Simulation summary

## cesium silver oxide (CsAgO) (space group I4/mmm, #139), 300 K
r²SCAN+rVV10 results
frequency below which heat is carried (50%): 29 cm-1
frequency below which heat is carried (90%): 65 cm-1

## barium gold nitride (Ba8AuN2) (space group C2/c, #15)
r²SCAN+rVV10 results
cohesive energy: 3.27 eV/atom
density: 3.98 g/cm³
formation energy with spin-orbit coupling: -0.433 eV/atom

## nickel titanium telluride (NiTiTe2) (space group Cmce, #64)
r²SCAN+rVV10 results
reflectance (450 nm): 43 %
reflectance (550 nm): 43 %
reflectance (633 nm): 42 %
reflectance (650 nm): 42 %

## tin telluride (Sn2Te5) (space group C2/m, #12)
SevenNet-l3i5 (machine-learned potential) results
shear modulus (Hill average): 7.05 GPa
Young's modulus (Hill average): 18.80 GPa
Poisson's ratio (Hill average): 0.333
longitudinal speed of sound in a polycrystal: 2.173 km/s
transverse speed of sound in a polycrystal: 1.088 km/s
elastic Debye temperature: 111.2 K

## magnesium cadmium telluride (MgCd3Te4) (space group P-43m, #215)
G0W0@r²SCAN results
calculated excess of the least direct gap over the band gap by G0W0, before the exciton: 0.00 eV

## HgCd2Te3 (space group Cmc21)
r²SCAN+rVV10 results
electron effective mass: 0.07 m_e

## yttrium aluminum silicide (YAl2Si2) (space group P-3m1, #164), (0001) slab, Al termination above Si
r2SCAN results
tensile surface stress averaged over directions: 1.6 N/m

## Ti6Ga2As (space group P-62m)
PBEsol results
remark: without LO-TO splitting
highest zone-center phonon: 330 cm-1

## AlB4N5 (space group I-4m2, #119), +1% strain applied along the [110] axis
r2SCAN results
lowest optical phonon at the zone centre (negative if imaginary): 258.9 cm⁻¹
mean lattice thermal conductivity at 300 K: 232.6 W/(m K)
lattice thermal conductivity across the c axis at 300 K: 285.5 W/(m K)
mean lattice thermal conductivity at 300 K with a single isotope of each element: 272.7 W/(m K)

## karelianite (vanadium sesquioxide)
r²SCANh results
elastic constant C33: 354 GPa
elastic constant C44: 110 GPa
elastic constant C66: 100 GPa
expt.: C33 336 GPa (high-temperature metallic phase, 273 K), C44 80 GPa (trigonal, single crystal, 293 K, ultrasonic)

## uranium nickel phosphide (UNi2P2) (space group I4/mmm, #139), +1.5% strain applied along the [110] axis
PBEsol results
magnetic moment: 0.35 μB/atom

## vanadium tungsten germanide (VWGe4) (space group C2/m, #12), under biaxial strain of -0.8% in the (100) plane
r2SCAN results
volume: 14.6 Å³/atom

## MnGa2Se2S2 (space group P1, #1)
r2SCAN results
hole mass (at 17° from c): 1.1 m_e
hole mass (at 8° from a): 1.6 m_e
hole mass (at 2° from the normal to the ac plane): 20 m_e

## platinum titanium oxide (Pt2TiO6) (space group Pbcn, #60)
r²SCAN+U results
lattice thermal conductivity along a at 300 K by the Boltzmann equation in r2SCAN+U: 27.77 W/(m K)
lattice thermal conductivity along b at 300 K by the Boltzmann equation in r2SCAN+U: 20.14 W/(m K)
lattice thermal conductivity along c at 300 K by the Boltzmann equation in r2SCAN+U: 31.98 W/(m K)
lattice thermal conductivity in its best direction at 300 K by the Boltzmann equation in r2SCAN+U: 31.98 W/(m K)
free path beyond which half of the heat is carried at 300 K by the Boltzmann equation in r2SCAN+U: 139.8 nm
mean lattice thermal conductivity with one isotope of each element at 300 K by the Boltzmann equation in r2SCAN+U: 26.94 W/(m K)

## cesium sodium osmium oxide (Cs3NaOs2O8) (space group P-3m1, #164)
r2SCAN results
Curie Weiss temperature: -26 K

## VNi2Ga (space group Fm-3m)
PBEsol results
remark: without LO-TO splitting
highest zone-center phonon: 225 cm-1

## AcTlSe2 (space group R-3m)
r2SCAN results
lowest optical phonon at the zone centre (negative if imaginary): 36.40 cm⁻¹
mean electronic relative permittivity: 6.444
long-wavelength refractive index (mean over directions): 2.538
birefringence (extraordinary less ordinary index): 0.003

## thallium silver plutonium selenide (Tl2Ag2PuSe4) (space group C2/m, #12)
r²SCAN+rVV10 results
electron mass (at 4° from the normal to the bc plane): 3.2 m_e
electron mass (along b): 5.2 m_e
electron mass (at 4° from c): 12 m_e

## alpha-tin monosulfide (space group Pnma, #62), -3.6% (010) biaxial strain, out-of-plane dimension fixed
PBEsol results
remark: doubtful: it relaxed to a cell whose proportions differ from the given one's by over 8%
energy relative to the unstrained cell: 20.06 meV/atom
mean in-plane stress, positive in tension: -4.051 GPa

## W(PO4)F(110) surface (space group C2/c, #15), a half layer of W termination above F
r²SCAN+U results
outer atoms move out from slab middle (W): -1.08 Å

## Mg2Al2Se4S (space group P-3m1, #164)
r²SCAN+rVV10 results
mean Bader charge (Mg): 1.70 e
mean Bader charge (Al): 2.21 e
mean Bader charge (Se): -1.53 e
mean Bader charge (S): -1.69 e

## TaVO5(100) with an Au(100) overlayer
r²SCAN+rVV10 results
shortest distance across: 2.36 Å
interface dipole: -0.651 eV

## manganese hafnium sulfide (Mn2Hf3S8) (space group C2/m, #12), 600 K
r2SCAN results
lattice thermal conductivity: 1.8 W/(m K)
isotopically pure lattice thermal conductivity: 1.8 W/(m K)
lattice thermal conductivity in 100 nm grains: 1.3 W/(m K)
lattice thermal diffusivity: 0.94 mm²/s
isochoric heat capacity: 1.89 MJ/(m³ K)
heat capacity weighted anharmonic linewidth percent of frequency: 6.3

## Ga2TeS2 (space group Cc, #9), silicon-on-gallium substitution (Si_Ga), lattice site 4a (0 0.07 0), growth environment most favourable for its incorporation
r²SCAN+rVV10 with HSE06 band edges results
remark: further charges may be stable
formation energy with Fermi level at valence band top (charge +1): -0.47 eV
formation energy with Fermi level at valence band top (charge -1): 3.62 eV

## mercury cadmium selenide (HgCd3Se4) (space group P-43m, #215), selenium-on-mercury antisite defect (Se_Hg)
r²SCAN+rVV10 with HSE06 band edges results
transition level above valence band (+2/+1): 0.16 eV
transition level below conduction band (+2/+1): 0.91 eV
transition level above valence band (+1/0): 0.38 eV
transition level below conduction band (+1/0): 0.68 eV

## lithium strontium indium oxide (LiSrInO3) (space group P2_1/m, #11)
HSE06 results
calculated least direct gap: 4.32 eV
calculated band gap with spin-orbit coupling: 4.25 eV

## Ba-Ir-In compound Ba2Ir4In13 (space group Cmc2_1, #36)
r2SCAN results
unscreened plasma energy of free electrons: 2.64 eV
least unscreened plasma energy over polarisations: 1.39 eV
lowest plasmon: 11.89 eV
sunlight absorbed by an opaque piece: 45 %
daylight through a 10 nm film: 23 %
width of hyperbolic range: 0.00 eV

## Tl4GeS4 (space group Cc, #9)
r²SCAN+rVV10 results
electron mass (at 19° from the normal to the bc plane): 0.51 m_e
electron mass (along b): 0.71 m_e
electron mass (at 19° from c): 0.86 m_e

## Pb2SnC6N3H24I7Br2 (space group P1, #1)
HSE06 with spin-orbit coupling results
spin splitting at the conduction edge in HSE06: 210 meV
linear coefficient of the conduction edge's spin splitting in HSE06: 2.13 eV Å
share of Rashba's pattern in the conduction edge's spins in HSE06: 45 %
share of the conduction edge's spins on one axis in HSE06: 64 %
overall share of the conduction edge's spins on one axis in HSE06: 52 %
valley splitting of the valence edge in HSE06: 0.000 meV

## C10H14CoN8O2 (space group P-1, #2)
r²SCAN+rVV10 results
energy above hull: 226 meV/atom
cohesive energy: 4.67 eV/atom
density: 1.67 g/cm³

## platinum bismuth sulfide (Pt3Bi2S2) (space group I2_13, #199)
HSEsol results
calculated band gap: 0.00 eV

## CsRbLa2Si2O8 (space group P21), temperature: 300
Boltzmann equation in PET-MAD, on a structure that the potential relaxed and DFT didn't results
mean lattice thermal conductivity at 300 K by the Boltzmann equation in a learned potential: 1.28 W/(m K)
lattice thermal conductivity in its best direction at 300 K by the Boltzmann equation in a learned potential: 1.50 W/(m K)
lattice thermal conductivity in its worst direction at 300 K by the Boltzmann equation in a learned potential: 1.04 W/(m K)
ratio of the best direction's lattice thermal conductivity to the worst's at 300 K by the Boltzmann equation in a learned potential: 1.45
mean lattice thermal conductivity with one isotope of each element at 300 K by the Boltzmann equation in a learned potential: 1.29 W/(m K)
mean width of the phonons, as a share of their frequency, at 300 K by the Boltzmann equation in a learned potential: 2.80 %